Computed values

SrTaF7 (P21/m), at 300 K; r2SCAN meta-GGA; phononic part of the thermal conductivity for heat flow along the crystallographic a axis 1.1 W/m·K; b-axis lattice thermal conductivity 1.1 W/m·K; c-axis phonon thermal conductivity k_ph 1.2 W/m·K
WOF3 (P212121), at 300 K; r²SCAN+U; phononic part of the thermal conductivity for heat flow along the crystallographic a axis 1.9 W/m·K; b-axis lattice thermal conductivity 3.1 W/m·K; c-axis phonon thermal conductivity k_ph 2.2 W/m·K